Compound & Symmetry & Case & Method & Result & lab value \\
\hline
Ni8Ir & I4/mmm & - & PBEsol+DMFT at 600 K with a fixed double counting & magnetic ions' share of the states at the poorer edge of the gap by DMFT, taken as 0 if there is no gap or a wide band sets it 0.00 %; electronic heat capacity coefficient by DMFT 99.9 mJ/(mol K²) & - \\
AgBiO$_{3}$ & C2/m & - & r²SCAN & lowest optical phonon at the zone centre (negative if imaginary) 64.82 cm⁻¹; mean linear thermal expansion coefficient at 300 K 8.227 10⁻⁶/K; mean Grüneisen parameter at 300 K 0.793; heat capacity at constant pressure at 300 K 105.50 J/(mol K); entropy at 298.15 K 138.75 J/(mol K) & - \\
Pd$_{8}$Cu$_{2}$S & Immm & - & r²SCAN & energy above hull 64 meV/atom; cohesive energy 4.04 eV/atom; states at Fermi level 0.63 per eV per atom; unenhanced Sommerfeld coefficient 16.5 mJ/(mol K²); density 10.45 g/cm³ & - \\
MgS & P63mc & started as P63mc & PET-OMAD-S (machine-learned potential) & lowest optical phonon at the zone centre (negative if imaginary) 42.06 cm⁻¹; mean linear thermal expansion coefficient at 300 K 4.341 10⁻⁶/K; thermal expansion coefficient across the c axis at 300 K 6.375 10⁻⁶/K; thermal expansion coefficient along the c axis at 300 K 0.272 10⁻⁶/K; mean Grüneisen parameter at 300 K 0.446; heat capacity at constant pressure at 300 K 44.12 J/(mol K) & MgS (Fm-3m): heat capacity = 45.6 J/(mol K) (298 K); MgS (cubic, Fm-3m): linear thermal expansion coefficient = 14.6 10⁻⁶/K \\
BaGdCl$_{5}$ & C2/c & - & r2SCAN+rVV10 & vibrational entropy (50 K) 34.3 J/(mol K); vibrational entropy (100 K) 97.3 J/(mol K); vibrational entropy (200 K) 195.3 J/(mol K); vibrational entropy (298 K) 260.4 J/(mol K); vibrational entropy (600 K) 379.4 J/(mol K); vibrational entropy (1000 K) 467.6 J/(mol K) & - \\
Zr2Co2Sn & Cmmm & - & PBEsol+DMFT & electronic heat capacity coefficient γ 12.160 mJ/(mol K²) & - \\
MgNiPd$_{14}$ & Amm2 & - & r²SCAN & energy above hull 35 meV/atom; cohesive energy 4.09 eV/atom; states at Fermi level 1.04 per eV per atom; unenhanced Sommerfeld coefficient 39.2 mJ/(mol K²); density 11.02 g/cm³ & - \\
Sc5Hf3N8 & R-3m & - & r²SCAN & energy above hull 0.0 meV/atom; cohesive energy 7.00 eV/atom; states at Fermi level 0.20 per eV per atom; unenhanced Sommerfeld coefficient 7.5 mJ/(mol K²); density 7.92 g/cm³; formation energy with spin-orbit coupling -2.152 eV/atom & - \\